DFT results

Sc6AlAs2Se3 in C2/m
functional: r²SCAN
minimum scandium–arsenic bond distance d_min: 2.69 Å
minimum scandium–selenium bond distance d_min: 2.73 Å
minimum scandium–aluminum bond distance d_min: 2.75 Å

orthorhombic Ti12Zn3Sb in #47
functional: r²SCAN
NN Ti–Ti separation: 2.48 Å
minimum titanium–zinc bond distance d_min: 2.81 Å
minimum titanium–antimony bond distance d_min: 2.87 Å

triclinic C20H10O18Sm2 in #2
functional: r²SCAN+rVV10
minimum hydrogen–oxygen bond distance d_min: 0.96 Å
minimum hydrogen–carbon bond distance d_min: 1.08 Å
minimum carbon–oxygen bond distance d_min: 1.23 Å
NN C–C separation: 1.39 Å
minimum samarium–oxygen bond distance d_min: 2.34 Å

orthorhombic BaY4S6 in #63
functional: r²SCAN
minimum yttrium–sulfur bond distance d_min: 2.65 Å
minimum barium–sulfur bond distance d_min: 3.07 Å

monoclinic Rb2Li2CeSe4 in #12
functional: r²SCAN+rVV10
minimum lithium–selenium bond distance d_min: 2.53 Å
minimum cerium–selenium bond distance d_min: 2.85 Å
minimum rubidium–selenium bond distance d_min: 3.49 Å

monoclinic Na2Cm(CO3)(PO4) in #11
functional: r²SCAN
minimum carbon–oxygen bond distance d_min: 1.25 Å
minimum phosphorus–oxygen bond distance d_min: 1.53 Å
minimum sodium–oxygen bond distance d_min: 2.27 Å
closest curium–oxygen separation: 2.33 Å

sodalite-type Li4Be3(PO4)3Br
functional: r²SCAN
minimum phosphorus–oxygen bond distance d_min: 1.54 Å
minimum beryllium–oxygen bond distance d_min: 1.62 Å
minimum lithium–oxygen bond distance d_min: 1.96 Å
minimum lithium–bromine bond distance d_min: 2.56 Å

rhombohedral Ba4Pd3NbO12 in #166
functional: r²SCAN
minimum niobium–oxygen bond distance d_min: 1.97 Å
minimum palladium–oxygen bond distance d_min: 2.01 Å
minimum barium–oxygen bond distance d_min: 2.86 Å

orthorhombic BaAgIn4 in #63
functional: r²SCAN
minimum silver–indium bond distance d_min: 2.79 Å
NN In–In separation: 2.99 Å
minimum barium–indium bond distance d_min: 3.39 Å

orthorhombic Nb6RhPt5 in #71
functional: r²SCAN
NN Nb–Nb separation: 2.80 Å
NN Pt–Pt separation: 2.80 Å
minimum rhodium–platinum bond distance d_min: 2.81 Å

GaSbCl6 in P21/c
functional: r²SCAN+rVV10
minimum gallium–chlorine bond distance d_min: 2.15 Å
minimum antimony–chlorine bond distance d_min: 2.33 Å

tetragonal Ca2CuZn in #123
functional: r²SCAN
minimum calcium–copper bond distance d_min: 3.11 Å
minimum calcium–zinc bond distance d_min: 3.11 Å

orthorhombic La3Pd2Ag3 in #63
functional: r²SCAN
minimum palladium–silver bond distance d_min: 2.81 Å
minimum lanthanum–silver bond distance d_min: 2.99 Å
minimum lanthanum–palladium bond distance d_min: 3.07 Å

orthorhombic YRhH3 in #63
functional: r²SCAN
minimum rhodium–hydrogen bond distance d_min: 1.66 Å
minimum yttrium–hydrogen bond distance d_min: 2.31 Å

La5Rh2Pt2 in Cmce
functional: r²SCAN
NN Rh–Rh separation: 2.91 Å
minimum lanthanum–rhodium bond distance d_min: 3.02 Å
minimum lanthanum–platinum bond distance d_min: 3.06 Å

orthorhombic La2Cu4Zn5 in #69
functional: r²SCAN
minimum copper–zinc bond distance d_min: 2.49 Å
minimum lanthanum–copper bond distance d_min: 3.02 Å